formula & space group & functional & result \\
\hline
Pt$_2$La$_5$O$_{12}$ & No. 12 & r2SCAN meta-GGA & elastic stiffness constant C$_{11}$ 244 GPa; elastic stiffness constant C$_{12}$ 95.4 GPa; elastic stiffness constant C$_{13}$ 103 GPa; elastic stiffness constant C$_{22}$ 247 GPa; elastic stiffness constant C$_{23}$ 87.4 GPa; elastic stiffness constant C$_{33}$ 185 GPa \\
RuSc$_6$Sb$_2$ & No. 189 & r2SCAN meta-GGA & elastic stiffness constant C$_{11}$ 133 GPa; elastic stiffness constant C$_{12}$ 64.7 GPa; elastic stiffness constant C$_{13}$ 55.0 GPa; elastic stiffness constant C$_{33}$ 117 GPa; elastic stiffness constant C$_{44}$ 56.9 GPa \\
Pd9PtCu2 & P4/mmm & r2SCAN meta-GGA & elastic stiffness constant C$_{11}$ 223 GPa; elastic stiffness constant C$_{12}$ 165 GPa; elastic stiffness constant C$_{13}$ 165 GPa; elastic stiffness constant C$_{33}$ 226 GPa; elastic stiffness constant C$_{44}$ 80.7 GPa; elastic stiffness constant C$_{66}$ 84.6 GPa \\
GdCBr & No. 12 & r2SCAN+rVV10 & elastic stiffness constant C$_{44}$ 9.6 GPa; elastic stiffness constant C$_{55}$ 11.2 GPa; elastic stiffness constant C$_{66}$ 24.4 GPa; elastic stiffness constant C$_{15}$ 5.7 GPa; elastic stiffness constant C$_{25}$ -4.7 GPa; elastic stiffness constant C$_{35}$ -0.7 GPa \\
Ag$_3$CuTi$_8$ & No. 123 & r2SCAN meta-GGA & elastic stiffness constant C$_{11}$ 212 GPa; elastic stiffness constant C$_{12}$ 48.2 GPa; elastic stiffness constant C$_{13}$ 110 GPa; elastic stiffness constant C$_{33}$ 155 GPa; elastic stiffness constant C$_{44}$ 82.9 GPa; elastic stiffness constant C$_{66}$ 33.5 GPa \\
RuAsTe & P21/c & r2SCAN meta-GGA & elastic stiffness constant C$_{11}$ 246 GPa; elastic stiffness constant C$_{12}$ 61.7 GPa; elastic stiffness constant C$_{13}$ 67.1 GPa; elastic stiffness constant C$_{22}$ 311 GPa; elastic stiffness constant C$_{23}$ 60.4 GPa; elastic stiffness constant C$_{33}$ 257 GPa \\
InNiS$_2$ & No. 9 & r2SCAN meta-GGA & elastic stiffness constant C$_{11}$ 107 GPa; elastic stiffness constant C$_{12}$ 45.7 GPa; elastic stiffness constant C$_{13}$ 59.2 GPa; elastic stiffness constant C$_{22}$ 105 GPa; elastic stiffness constant C$_{23}$ 62.6 GPa; elastic stiffness constant C$_{33}$ 87.3 GPa \\
V$_6$O$_{13}$ & No. 8 & r2SCAN+U & elastic stiffness constant C$_{11}$ 282 GPa; elastic stiffness constant C$_{12}$ 128 GPa; elastic stiffness constant C$_{13}$ 93.5 GPa; elastic stiffness constant C$_{22}$ 341 GPa; elastic stiffness constant C$_{23}$ 102 GPa; elastic stiffness constant C$_{33}$ 280 GPa \\